{"formula": "SrAlSiH", "sg": "#156", "case": "300 K", "xc": "r2SCAN", "grain-interior phonon thermal conductivity parallel to a at 100 nm grain size [W/m·K]": 7.3, "κL along b in a single 100 nm grain [W/m·K]": 7.3, "κL along c in a single 100 nm grain [W/m·K]": 3.8}
{"formula": "Ca2ZnMoO6", "sg": "#14", "case": "300 K", "xc": "r2SCAN", "grain-interior phonon thermal conductivity parallel to a at 100 nm grain size [W/m·K]": 2.7, "κL along b in a single 100 nm grain [W/m·K]": 2.5, "κL along c in a single 100 nm grain [W/m·K]": 2.9}
{"formula": "Ca5V3O13", "sg": "#176", "case": "300 K", "xc": "r2SCAN", "grain-interior phonon thermal conductivity parallel to a at 100 nm grain size [W/m·K]": 1.2, "κL along b in a single 100 nm grain [W/m·K]": 1.2, "κL along c in a single 100 nm grain [W/m·K]": 1.5}
{"formula": "EuOF", "sg": "R-3m", "case": "at 300 K", "xc": "r2SCAN", "grain-interior phonon thermal conductivity parallel to a at 100 nm grain size [W/m·K]": 6.2, "κL along b in a single 100 nm grain [W/m·K]": 6.2, "κL along c in a single 100 nm grain [W/m·K]": 3.9}
{"formula": "Sr2MnAs2", "sg": "#72", "case": "600 K", "xc": "r2SCAN+rVV10", "grain-interior phonon thermal conductivity parallel to a at 100 nm grain size [W/m·K]": 1.1, "κL along b in a single 100 nm grain [W/m·K]": 0.93, "κL along c in a single 100 nm grain [W/m·K]": 1.6}
{"formula": "Y2Se2S", "sg": "#63", "case": "300 K", "xc": "r2SCAN", "grain-interior phonon thermal conductivity parallel to a at 100 nm grain size [W/m·K]": 2.8, "κL along b in a single 100 nm grain [W/m·K]": 1.7, "κL along c in a single 100 nm grain [W/m·K]": 1.6}
{"formula": "Cu4TiS4", "sg": "#121", "case": "300 K", "xc": "r2SCAN", "grain-interior phonon thermal conductivity parallel to a at 100 nm grain size [W/m·K]": 2.2, "κL along b in a single 100 nm grain [W/m·K]": 2.2, "κL along c in a single 100 nm grain [W/m·K]": 1.6}
{"formula": "KLa2NbO6", "sg": "C2/m", "case": "at 600 K", "xc": "r2SCAN", "grain-interior phonon thermal conductivity parallel to a at 100 nm grain size [W/m·K]": 2.0, "κL along b in a single 100 nm grain [W/m·K]": 2.2, "κL along c in a single 100 nm grain [W/m·K]": 1.6}
{"formula": "HfH2S", "sg": "#160", "case": "300 K", "xc": "r2SCAN", "grain-interior phonon thermal conductivity parallel to a at 100 nm grain size [W/m·K]": 16, "κL along b in a single 100 nm grain [W/m·K]": 16, "κL along c in a single 100 nm grain [W/m·K]": 11}
{"formula": "Sr2Mn3(HPO4)2(PO4)2", "sg": "#14", "case": "300 K", "xc": "r2SCAN+U", "grain-interior phonon thermal conductivity parallel to a at 100 nm grain size [W/m·K]": 1.0, "κL along b in a single 100 nm grain [W/m·K]": 0.87, "κL along c in a single 100 nm grain [W/m·K]": 1.3}
{"formula": "Cr(SeO3)F", "sg": "#2", "case": "300 K", "xc": "r2SCAN+U", "grain-interior phonon thermal conductivity parallel to a at 100 nm grain size [W/m·K]": 5.6, "κL along b in a single 100 nm grain [W/m·K]": 5.9, "κL along c in a single 100 nm grain [W/m·K]": 5.8}
{"formula": "Sn3Se2S2", "sg": "#12", "case": "300 K", "xc": "r2SCAN+rVV10", "grain-interior phonon thermal conductivity parallel to a at 100 nm grain size [W/m·K]": 0.97, "κL along b in a single 100 nm grain [W/m·K]": 1.9, "κL along c in a single 100 nm grain [W/m·K]": 0.52}
{"formula": "Ca2BiGaO6", "sg": "#14", "case": "300 K", "xc": "r2SCAN", "grain-interior phonon thermal conductivity parallel to a at 100 nm grain size [W/m·K]": 2.8, "κL along b in a single 100 nm grain [W/m·K]": 2.9, "κL along c in a single 100 nm grain [W/m·K]": 2.9}
{"formula": "Na3Ca3AlSb4", "sg": "#186", "case": "300 K", "xc": "r2SCAN+rVV10", "grain-interior phonon thermal conductivity parallel to a at 100 nm grain size [W/m·K]": 0.70, "κL along b in a single 100 nm grain [W/m·K]": 0.70, "κL along c in a single 100 nm grain [W/m·K]": 0.75}